With vdW-DF-cx, we obtain for Hg₂Cd [#160] a net magnetic moment of 0.0 μB/atom.
Calculations on NF3 [P213] with HSE06+D3 yield a net magnetic moment of 0.0 μB/atom.